Simulation summary

the potassium sodium plutonium iodide K$_3$Na$_3$PuI$_8$ [R$\bar{3}$m] was studied in r2SCAN+U, where its ΔE$_f$ equals -1.6 eV atom⁻¹.